First-principles data

HSE06 + spin-orbit coupling run on Ge0.875Sn0.125/Ge on Ge(001) finished: calculated bandgap of Ge = 0.716 eV